Calculated properties

| formula | symmetry | functional | remark | result |
|---|---|---|---|---|
| CoAu3 | I4/mmm, No. 139 | DFT (r2SCAN) | not the ground state | V/N 16.2 Å³ per atom |
| HgMgTe2 | P3m1 | DFT (LDA) | - | harmonic average of the effective mass of holes over crystal directions 0.127 m_0 |